DFT results

formula, symmetry, theory, bulk modulus [GPa]
HfMnMg2O6, R3, r2SCAN+U, 192
Ta2Sr3O8, C2/c, r2SCAN, 95